| Crystal | Symmetry | System | Functional | Remark | Result |
|---|---|---|---|---|---|
| Mg3Rh3Sn | R-3m | - | r2SCAN | - | electrons per atom (filled shells, Rh 4d) 8.8; band centre from the Fermi level (filled shells, Rh 4d) -2.31 eV; electrons per atom (filled shells, Sn 5s) 1.4; band centre from the Fermi level (filled shells, Sn 5s) -8.26 eV; electrons per atom (filled shells, Sn 5p) 3.0; band centre from the Fermi level (filled shells, Sn 5p) -3.60 eV |
| TmMoO₄ | #141 | - | r2SCAN | - | density 6.62 g/cm³; energy above competing phases 155 meV/atom |
| La₃SbSe₂ | #164 | - | r²SCAN+rVV10 | - | energy of formation -2.02 eV/atom |
| SrY₄Se₅ | #12 | - | r²SCAN+rVV10 | - | colour CIELAB (L*) 74; colour CIELAB (a*) 7; colour CIELAB (b*) 60; colour CIELAB (C*) 61 |
| Ge₅Si₁₁ | #8 | Al(Ge), crystallographic site 2a located at 0.87, 0, 0.06 | r²SCAN with HSE06 band edges | - | transition level above valence band (0/-1) 0.02 eV; transition level below conduction band (0/-1) 1.03 eV |
| MgNiPd₃Ag₄ | #44 | - | SevenNet-l3i5 (machine-learned potential) | - | transverse speed of sound in a polycrystal 1.878 km/s; elastic Debye temperature 248.5 K |
| C₅H₆N₄OS | #15 | - | r²SCAN+rVV10 shifted to the HSE06 gap | - | onset of direct absorption at 1 per μm 3.41 eV; calculated onset above band gap 0.10 eV; onset of direct absorption at 10 per μm 3.56 eV; direct absorption at 589 nm 0.00 per μm; efficiency of an ideal solar cell 0.5 μm thick by direct absorption 1.6 % |
| La₆SnP₂Te₃ | #12 | - | r²SCAN+rVV10 | - | resistivity times mean free path along worst axis 39.9 ×10⁻¹⁶ Ω m² |
| Bi₆RuO₁₂ | #2 | - | r2SCAN | - | shear modulus 24.7 GPa; Young's modulus 67.2 GPa; Poisson ratio 0.36; density 9.02 g/cm³; hydrostatic bulk modulus 79.1 GPa; universal anisotropy index 5.6 |
| Sr₅Bi₂Te₂ | #146 | V(Te) | the study of a defect in HSE06 (with r²SCAN+rVV10's lattice and size correction) | - | defect's donor level by HSE06, below the conduction-band bottom 0.66 eV; defect's deepest level by HSE06, from the nearer band edge 0.66 eV |
| La₄TiO₄Se₄ | #12 | - | r2SCAN | - | elastic constant (C44) 40.5 GPa; elastic constant (C55) 30.8 GPa; elastic constant (C66) 32.6 GPa; elastic constant (C15) 6.0 GPa; elastic constant (C25) -1.7 GPa; elastic constant (C35) 14.5 GPa |
| CuPdAs | #129 | - | PET-MAD-S 1.6 (machine-learned potential) | doubtful: the cell is unstable against strain in DFT | shear modulus (Hill average) 13.98 GPa; Young's modulus (Hill average) 40.48 GPa; elastic constant C11 161.7 GPa; elastic constant C12 122.7 GPa; elastic constant C13 98.28 GPa; elastic constant C33 211.4 GPa |
| PdSnSe₄ | #10 | - | PET-OMat-S (machine-learned potential) | doubtful: it includes the strain energy of another functional's geometry | energy of formation -0.31 eV/atom |
| La₂Ni₄Ge₃As | #99 | - | r2SCAN | - | permittivity at 633 nm (ε1) 1.2; permittivity at 633 nm (ε2) 15 |
| KFeCr₂O₈ | #12 | - | r²SCAN+U | - | distance to the next valence band of its spin 0.08 eV |
| SrCoCl4 | I41/a | - | r²SCAN+U+rVV10 shifted to the HSE06 gap | - | refractive index at 589 nm (across c) 1.79; refractive index at 589 nm (along c) 1.77 |